First-principles data

LaIr$_2$Ge$_4$ (No. 62) by r2SCAN => number of electrons in occupied 5d states per La atom 2.4, lanthanum 5d band centre (filled states only, Fermi level at zero) -3.63 eV, number of electrons in occupied 4f states per La atom 0.2, lanthanum 4f band centre (filled states only, Fermi level at zero) -2.16 eV, number of electrons in occupied 5d states per Ir atom 8.0, iridium 5d band centre (filled states only, Fermi level at zero) -3.19 eV
Sc$_2$PdGa$_3$ (No. 69) by r2SCAN => number of electrons in occupied 4p states per Ga atom 2.4, gallium 4p band centre (filled states only, Fermi level at zero) -3.16 eV
OsNF$_3$ (No. 63) by r2SCAN+rVV10 => number of electrons in occupied 5d states per Os atom 5.2, normalized first moment of the occupied Os 5d projected density of states about the VBM -5.15 eV, number of electrons in occupied 2p states per N atom 3.6, normalized first moment of the occupied N 2p projected density of states about the VBM -5.14 eV, number of electrons in occupied 2p states per F atom 5.5, normalized first moment of the occupied F 2p projected density of states about the VBM -4.48 eV
LaRhO$_3$ (No. 74) by r2SCAN => number of electrons in occupied 5d states per La atom 1.1, normalized first moment of the occupied La 5d projected density of states about the VBM -4.39 eV, number of electrons in occupied 4f states per La atom 0.2, normalized first moment of the occupied La 4f projected density of states about the VBM -3.24 eV, number of electrons in occupied 4d states per Rh atom 7.3, normalized first moment of the occupied Rh 4d projected density of states about the VBM -2.84 eV